PET-OMat-S (machine-learned potential) predicts that magnesium selenide (MgSe2) (R-3m) (under biaxial strain of +3.6% in the (0001) plane, other dimensions fixed) has a lowest optical phonon frequency at Γ (imaginary shown as negative) of 78.55 1/cm. HSE06 gives C5H4AgF3N2O3S (C2/c) a calculated E_gap of 3.09 eV.